Computed values

Task: estimate the r2SCAN+D4 result for cristobalite-type NOP (#24) (uniaxial [100] strain of +1.6%).
Answer: lowest zone-center optical phonon frequency (negative if imaginary) 230.3 cm-1, one-third of the trace of the high-frequency dielectric tensor 3.048 and isotropically averaged refractive index n(λ → ∞) 1.746

Task: estimate the DFT (PBEsol) result for HfPtS8V2 (#12) (keeping the HfSn2PtS8 lattice).
Answer: nearest-neighbor distance averaged over all atoms 2.425 Å and average distance from the V site to its 6 nearest neighbors 2.425 Å

Q: What does DFT (PBEsol) give for GePt2SiTi2 (#160) (uniaxial [0001] strain of -2.25%)?
A: The volume is 16.8 Å^3/atom.

Task: estimate the r2SCAN meta-GGA result for Au8CaCu4 (#139).
Answer: Cu–Au nearest-neighbor distance 2.64 Å and Ca–Au nearest-neighbor distance 3.05 Å

Task: estimate the r2SCAN meta-GGA result for ScFe2Ge2 (I4/mmm).
Answer: interband contribution to ε2 at 0.5 eV 41, interband contribution to ε2 at 0.75 eV 37, interband contribution to ε2 at 1 eV 31, interband contribution to ε2 at 1.25 eV 25, interband contribution to ε2 at 1.5 eV 23 and interband contribution to ε2 at 2 eV 17

Task: estimate the r2SCAN+rVV10 result for BiSY2 (#166).
Answer: shear modulus μ 47.0 GPa, E 117 GPa, Poisson coefficient 0.24, ρ 6.76 g/cm^3, hydrostatic bulk modulus 76.2 GPa and universal anisotropy 1.0

Q: What does PBEsol+DMFT give for CoSiTi (#129) (15 GPa)?
A: The largest persistent d-electron local moment in the paramagnet is 0.147 Bohr magnetons, the maximum instantaneous local moment of a d shell is 1.624 Bohr magnetons and the quasiparticle mass enhancement is 1.230.

Q: What does r2SCAN+U give for Ce6WO12 (R-3)?
A: The maximum ρλ over the transport axes is 299 ×10⁻¹⁶ Ω m² and the charge-current spin polarization Pj is 100 %.

Task: estimate the r2SCAN+rVV10 result for B2 calcia.
Answer: ρ 3.85 g/cm^3, decomposition energy (negative if stable) 461 meV per atom and cohesive energy of the solid 5.35 eV/atom
In experiments on CaO (Fm-3m), the cohesive energy is 1061 kJ/mol, or 5.498 eV per atom (atomization energy of the solid). In experiments on CaO (phase not stated), the density is 3.35 g/cm³ (cubic).

Q: What does r2SCAN meta-GGA give for the (100) surface plane of GaMoTaTi (#99) (TiTa termination above MoGa)?
A: The work function φ is 4.16 eV.

Task: estimate the r2SCAN meta-GGA result for Dy14MgS18Se6Zr (#5).
Answer: ρ 5.42 g/cm^3

Q: What does r2SCAN meta-GGA give for Ba2O6PbTe (#12)?
A: The computed minimum direct band gap with spin-orbit coupling is 3.10 eV.